DFT results

formula	symmetry	system	functional	remark	result
SrPdGe	P21/c	-	r2SCAN	-	volume per atom 23.6 Å^3/atom
Zn2SnSe4	P-42m	-	HSE06	-	theoretical widest gap in the density of states around EF 1.374 eV; theoretical energy of the lowest unoccupied state relative to the highest occupied state 1.374 eV
Mn3Sn(PO4)6	P1	-	r2SCAN+U	-	distance to the convex hull 87 meV per atom; density 3.36 g/cc; formation energy with SOC -2.089 eV per atom
RaCeCuS3	Cmcm	-	r2SCAN+rVV10 shifted to the HSE06 gap	-	theoretical absorption onset relative to the band gap 0.76 eV; energy at which direct absorption first reaches 10 per micrometre 4.70 eV; α at 589 nm (direct transitions only) 0.00 per μm; photovoltaic efficiency limit of a 0.5 μm film from direct optical transitions 6.6 %
CrAu14Sn	Amm2	-	r2SCAN	-	electronic DOS at the Fermi energy 0.33 per eV per atom
TiSnZrS3Se3	R3	-	SevenNet-l3i5+D3(BJ) (machine-learned potential)	-	softest optical mode frequency at q = 0 (negative if unstable) 67.97 1/cm
Ba8As3PBr4	R-3m	-	r2SCAN+rVV10	-	number of electrons in occupied 5p states per Ba atom 6.0; band center ε_5p − E_VBM of occupied Ba states -12.87 eV; number of electrons in occupied 4s states per As atom 1.8; band center ε_4s − E_VBM of occupied As states -8.27 eV; number of electrons in occupied 4p states per As atom 5.0; band center ε_4p − E_VBM of occupied As states -0.34 eV
NaGdTeS	R3m	-	r2SCAN+rVV10	-	in-plane electron effective mass m*ab 0.68 m0; electron effective mass me* along the c direction 0.79 m0
Ca5Ge3O11	P-1	at a temperature of 300 K	r2SCAN	-	cubic anharmonic force as a percentage of the harmonic force at classical thermal displacements 16; 4ph percentage of the scattering rate of heat-carrying modes 15; 100 × κC/(κP + κC) 34
C6H8P2O4	P21/c	-	HSE06+D3(BJ)	-	enthalpy of formation -0.35 eV per atom
InSbSe	Cm	Cl-on-Se substitution, Wyckoff 2a (0.89, 0, 0.22), at the chemical potential limit that most favors the defect	r2SCAN+rVV10 with HSE06 band edges	-	E_form (EF at midgap) 0.74 eV
MoSi2-type Ti2Zn	I4/mmm	-	PBEsol	without LO-TO splitting	ω_max(Γ) 282 1/cm
K4AuBr2Cl	P2/m	-	PBEsol	doubtful	harmonic mean of the directional hole effective masses 1.781 m0
Zr2RuZn2	I4/mmm	-	PBEsol	-	theoretical VBM–CBM gap 0.00 eV
ScHfCoRu	F-43m	-	r2SCAN	metallic, and in good metals electrons carry most of the heat	κe (Wiedemann–Franz, 300 K) 110 W m-1 K-1; bulk/shear modulus ratio 1.97; longitudinal sound velocity 5.14 km s⁻¹; shear sound velocity 2.83 km s⁻¹; mean acoustic wave velocity 3.15 km s⁻¹; characteristic Debye temperature Θ 372 K; minimal lattice thermal conductivity (k_min) 0.94 W m-1 K-1
C5H12ClNO2	P21	-	r2SCAN+rVV10	-	H–O nearest-neighbor distance 1.00 Å; H–N nearest-neighbor distance 1.03 Å; C–H nearest-neighbor distance 1.09 Å; C–O nearest-neighbor distance 1.22 Å; H–Cl nearest-neighbor distance 1.97 Å